First-principles data

tetragonal cadmium diarsenide (CdAs2) (I4122), bands: hse06, direction: fastest, kelvin: 300, field: 100, length: 50, height: 0.31 | ensemble Monte Carlo (on r²SCAN's valleys corrected by HSE06, with an input set by hand) (remark: with an input chosen by hand) | electron mobility along the field by Monte Carlo 750 cm²/(V s)